DFT results

At the r²SCAN+rVV10 level, Sc2BiTe (R-3m) shows a net magnetic moment of 0.00 μB per formula unit.